Computed values

DFT (r2SCAN) gives trigonal Lu1 O6 Sb1 Ti1 (P312) a cell volume (9 atoms) of 109.2 Å³. DFT (r2SCAN) gives rhombohedral Ac3 Ca1 P2 Te2 (R-3m) a cell volume (hexagonal axes, Z = 3) of 794.9 Å³. DFT (PBE) predicts that monoclinic Hf1 O8 Si1 Sn2 (C2) has a cell volume (24 atoms) of 500.8 Å³. DFT (PBE) gives In1 N1 a cell volume of 64.36 Å³ and a number of atoms in the cell of 4. hybrid DFT (HSE06) gives orthorhombic Al1 Na3 P2 (Ibam) a cell volume (Z = 4) of 538.3 Å³ and a volume per atom of 22.43 Å³. r2SCANh predicts that monoclinic Ba8 Nb15 O48 Sb1 (Cm) has a cell volume of 2002 Å³ and a number of formula units Z of 2. DFT (r2SCAN) gives monoclinic Ga1 La2 O6 Sc1 (P21/c) a cell volume (Z = 2) of 251.2 Å³. DFT-LDA gives rock salt YBi (Fm-3m) a cell volume (Z = 4) of 235.6 Å³. DFT (r2SCAN) gives orthorhombic Cu1 Fe7 Ge2 Sn2 Ti4 (Cmm2) a cell volume of 432.6 Å³ and a number of formula units Z of 2. DFT (r2SCAN) gives orthorhombic O12 Rh3 Ta4 (Immm) a cell volume (Z = 2) of 441.6 Å³. WC predicts that cubic Al1 Ga1 O1 Sc6 (F-43m) has a cell volume (36 atoms) of 659.5 Å³. hybrid DFT (HSE06) gives Cs2Pd2CoS4 (Fmmm) a cell volume of 967.2 Å³ and a number of atoms in the cell of 36. r2SCAN+rVV10 gives MnFeB2 (Amm2) a cell volume of 65.98 Å³ and a number of formula units Z of 2. DFT (r2SCAN) gives Sn2Ge3Si3 (Pm) a cell volume (8 atoms) of 195.3 Å³. r2SCAN+rVV10 predicts that rhombohedral O15 Sc16 (R-3m) has a cell volume (hexagonal axes, Z = 3) of 1049 Å³. DFT (PBEsol) gives monoclinic As1 Ga2 In2 P1 Sb2 (Pm) a cell volume of 219.9 Å³ and a number of formula units Z of 1. DFT (r2SCAN) predicts that rhombohedral Pb2 Pd3 Te2 (R-3m) has a cell volume (hexagonal axes, 21 atoms) of 496.6 Å³. OFR2 predicts that WNi (P4/mmm) has a cell volume (Z = 1) of 25.97 Å³. PET-OMat-S (machine-learned potential) gives orthorhombic Au8 Hf2 Zn1 (Immm) a cell volume (Z = 2) of 405.6 Å³ and a volume per atom of 18.44 Å³. PET-OMat-S (machine-learned potential) predicts that rhombohedral Al5 V1 (R-3c) has a cell volume (hexagonal axes) of 553.6 Å³ and a number of formula units Z of 6. hybrid DFT (HSE06) predicts that Li3NbO4 (I-43m) has a cell volume of 589.4 Å³ and a number of atoms in the cell of 64. DFT (PBEsol) gives tetragonal ordered Ta0.5Nb2.5Co2Cu (I4/mmm) a cell volume (24 atoms) of 334.0 Å³. DFT (PBE) gives hexagonal Fe2 Se1 Te1 (P-6m2) a cell volume of 71.60 Å³ and a number of formula units Z of 1. r2SCAN+rVV10 predicts that orthorhombic Cl2 Li1 O4 Sb3 (Amm2) has a cell volume of 323.8 Å³, a number of formula units Z of 2 and a volume per atom of 16.19 Å³.